DFT results

MgCd3S2Se2 in R3m, No. 160 by MACE-MPA-0 (machine-learned potential) → cell volume (hexagonal axes, 24 atoms) 517.6 Å³
PbAuO2 in P-1, No. 2 by r2SCAN → unit cell volume (8 atoms) 138.6 Å³
BaCuO2(O2) in P-1 by r2SCAN+U → cell volume V 179.8 Å³, number of atoms in the cell 12
CaMgAu in P4/nmm, No. 129 by r2SCAN → volume of the conventional unit cell (6 atoms) 143.6 Å³
cubic aluminium phosphide by PBE+D3 → unit cell volume 164.3 Å³, number of formula units Z 4
ZrNbVGe6 in P2 by HSE12s → unit-cell volume 143.8 Å³, number of formula units Z 1
Hg4CdSeTe4 in R3m, No. 160 by PBEsol → unit-cell volume (hexagonal axes, 30 atoms) 1005 Å³
AgSn in Pmma by vdW-DF3-opt1 → cell volume 85.52 Å³, number of atoms in the cell 4